Q: What does r2SCAN meta-GGA give for MnGa2Se4 (I-4)?
A: The thermal expansion at 300 K (a) is 10.2 ppm/K, the thermal expansion at 300 K (b) is 10.2 ppm/K and the thermal expansion at 300 K (c) is 4.6 ppm/K.